Computed values

With HSE06, we obtain for interstitial Fe diffusion in orthorhombic yttrium fluoride (space group Pnma, orthorhombic) (q=+3, unpaired electrons: 5) a migration barrier (along [0 1 0]) of 1.78 eV.

Calculations on Ti2Zn3Ga (space group Pmm2, orthorhombic) (cell parameters taken from Zr2Zn3Ga) with r²SCAN yield a density of states within about 0.2 eV of the Fermi level of 0.649 states/eV per atom, a Drude plasma energy (mean over directions) of 3.110 eV and a resistivity times mean free path, ρλ (mean over directions) of 16.62 10⁻¹⁶ Ω m².

With r²SCAN, we obtain for Am4ZrO10 (space group R-3m) an energy of formation of -3.19 eV per atom.

With r²SCAN+rVV10, from the Fermi surface, we obtain for LiMgIn (space group P63/mmc) a mean plasma frequency of 5.29 eV.

With r²SCAN, we obtain for RhSbSe3 (space group Pnma, orthorhombic) an energy of formation of -0.43 eV per atom.

With r²SCAN+rVV10, we obtain for the (10-10) face of BaCa2Sb2 (space group P-3m1, trigonal) (terminated by half a layer of Ba over CaSb, from the bulk band edges) a surface electron affinity of 1.72 eV.

Calculations on VRhGa2 (space group R-3m, rhombohedral) with r²SCAN yield a largest atomic moment of 1.73 μB, a magnetisation of 0.00 T, a size of the spin polarisation at Fermi level of 0.00 % and a lead of parallel spins over the best other order of -31 meV per magnetic atom.

With r²SCAN, we obtain for BaPr2ZnO5 (space group I4/mcm) a mean longitudinal polar phonon of 56 meV.

With r²SCAN, we obtain for Pd5ZnS (space group P4/mmm, tetragonal) a resistivity at 300 K (a) of 45 μΩ cm and a resistivity at 300 K (c) of 31 μΩ cm.

Calculations on ordered Mg0.75Cd0.25O (space group Pmmm, orthorhombic) with r²SCAN yield a highest phonon frequency of 667 cm-1, a highest longitudinal phonon frequency at gamma of 667 cm-1, a mean phonon frequency of 335 cm-1, a Debye temperature of the mean phonon frequency of 643 K, a widest phonon gap of 0 cm-1 and a zero point energy of 62.4 meV/atom.

Calculations on Zr6RuRh (space group I4/mmm, tetragonal) (-3.6% equibiaxial strain in (001)) with r²SCAN+rVV10 yield a volume of 19.4 Å³ per atom.

Calculations on Ta2Te (space group C2/m, monoclinic) with r²SCAN yield a shear modulus of 56.4 GPa, a Young's modulus of 145 GPa, a Poisson ratio of 0.29, a density of 13.1 g/cm³ and a hydrostatic bulk modulus of 111 GPa.